Computed values

HSE06 hybrid DFT gives a substitutional Si impurity at the Al site (SiAl) in Al2CuAgTe4 (I-42m, No. 121) a (+/0) charge transition level above the VBM of 0.92 eV, a (+/0) charge transition level below the CBM of 0.57 eV, a (0/-) charge transition level above the VBM of 1.20 eV and a (0/-) charge transition level below the CBM of 0.29 eV.
r²SCAN with HSE06 band edges predicts that C on O's site in Ba4Ti3O10 (Fmm2) (site 8d at 0.24 0 0.27) (remark: further charges may be stable) has a (4+/0) charge transition level above the VBM of 2.50 eV, a (0/-) charge transition level above the VBM of 2.76 eV, a (0/-) charge transition level below the CBM of 1.08 eV, a (-/2-) charge transition level above the VBM of 2.81 eV and a (-/2-) charge transition level below the CBM of 1.03 eV.
HSE06 hybrid DFT predicts that As on Si's site next to Mg on Si's site in alpha-quartz SiO2 (P3221) (remark: As_Si–Mg_Si(-3) has rearranged away from the named sites; the host may rearrange around As_Si–Mg_Si(-3); As_Si–Mg_Si(-3) may not be converged) has a (-/3-) charge transition level above the VBM of 6.45 eV and a (-/3-) charge transition level below the CBM of 1.33 eV.
PBE0 predicts that the complex formed by a substitutional Ti impurity at the Hf site and a substitutional N impurity at the O site (TiHf–NO) in monoclinic hafnia (P21/c, No. 14) has a (3+/2+) charge transition level above the VBM of 2.09 eV, a (2+/-) charge transition level above the VBM of 2.29 eV, a (-/2-) charge transition level above the VBM of 4.63 eV and a (2-/3-) charge transition level above the VBM of 6.00 eV.
HSE06 hybrid DFT predicts that a substitutional Mo impurity at the vanadium site (Mo_V) in magnesium pyrovanadate (Mg2V2O7) (P-1, No. 2) (2i Wyckoff site with reduced coordinates (0.46, 0.15, 0.36)) (remark: further charges may be stable) has a (+/0) charge transition level above the VBM of 2.81 eV and a (+/0) charge transition level below the CBM of 1.66 eV.
HSE06 hybrid DFT gives a substitutional Zr impurity at the La site (ZrLa) in LaSrSbTe (R3m, No. 160) a (+/0) charge transition level above the VBM of 0.90 eV and a (+/0) charge transition level below the CBM of 0.01 eV.
HSE06 hybrid DFT predicts that B vacancy in BiB2O4F (P32) (site 3a at 0.02 0.4 0.45) has a (2+/+) charge transition level above the VBM of 1.24 eV, a (2+/+) charge transition level below the CBM of 4.71 eV, a (+/-) charge transition level above the VBM of 1.93 eV, a (+/-) charge transition level below the CBM of 4.02 eV, a (-/3-) charge transition level above the VBM of 2.20 eV and a (-/3-) charge transition level below the CBM of 3.76 eV.
DD-RSH-CAM predicts that the N vacancy (VN) in Ba3IrC3N3 (P63/m, No. 176) has a (+/0) charge transition level above the VBM of 0.90 eV, a (+/0) charge transition level below the CBM of 0.59 eV, a (0/-) charge transition level above the VBM of 1.16 eV and a (0/-) charge transition level below the CBM of 0.33 eV.
HSE06 hybrid DFT predicts that the Li vacancy (VLi) in Ta2Li8O9 (P-1, No. 2) (2i Wyckoff site with reduced coordinates (0.45, 0.12, 0.26)) has a (0/-) charge transition level above the VBM of 1.04 eV and a (0/-) charge transition level below the CBM of 4.53 eV.
HSE06 hybrid DFT predicts that a substitutional Ge impurity at the Si site (GeSi) in amorphous HfSiO4 (arithmetic mean over sites) (remark: this method failed its lab check; a learned potential made the glass) has a (0/-) charge transition level above the VBM of 5.10 eV, a (0/-) charge transition level below the CBM of 0.84 eV, a (-/2-) charge transition level above the VBM of 3.40 eV, a (-/2-) charge transition level below the CBM of 2.54 eV, a (0/2-) charge transition level above the VBM of 4.25 eV and a (0/2-) charge transition level below the CBM of 1.69 eV.
DD-RSH-CAM gives a substitutional F impurity at the Se site (FSe) in ordered BeSe0.5S0.5 (I-42d, No. 122) a (+/0) charge transition level above the VBM of 3.44 eV, a (+/0) charge transition level below the CBM of 0.78 eV, a (0/-) charge transition level above the VBM of 3.57 eV and a (0/-) charge transition level below the CBM of 0.65 eV.
HSE06 hybrid DFT gives the Zn self-interstitial (Zn_i) in ordered Cd0.5Zn0.5O (Pna21, No. 33) (remark: further charges may be stable) a (2+/+) charge transition level above the VBM of 1.53 eV, a (2+/+) charge transition level below the CBM of 0.07 eV, a (+/0) charge transition level above the VBM of 1.58 eV and a (+/0) charge transition level below the CBM of 0.02 eV.
DD-RSH-CAM gives Zn on Ga's site in KGaH4 (Pnma) (remark: further charges may be stable) a (+/-) charge transition level above the VBM of 4.75 eV and a (+/-) charge transition level below the CBM of 3.48 eV.
PBE0 gives the complex formed by a substitutional N impurity at the O site and a substitutional Cl impurity at the O site (NO–ClO) in wurtzite zinc(II) oxide (P63mc, No. 186) a (+/0) charge transition level above the VBM of 1.43 eV.
HSE06 hybrid DFT predicts that interstitial H (H_i) in α-pentalithium aluminate has a (+/-) charge transition level above the VBM of 4.20 eV and a (+/-) charge transition level below the CBM of 2.43 eV.
r²SCAN with HSE06 band edges gives Mo vacancy in MgMo3S4 (P-1) (site 2i at 0.46 0.1 0.77) (remark: further charges may be stable) a (0/-) charge transition level above the VBM of 0.83 eV, a (0/-) charge transition level below the CBM of 1.06 eV, a (-/2-) charge transition level above the VBM of 1.46 eV, a (-/2-) charge transition level below the CBM of 0.43 eV, a (2-/3-) charge transition level above the VBM of 1.89 eV and a (2-/3-) charge transition level below the CBM of 0.00 eV.